Calculated properties

DFT-r2SCAN predicts that Ag3SnF7 in #160 has an enthalpy of formation of -1.88 eV atom⁻¹.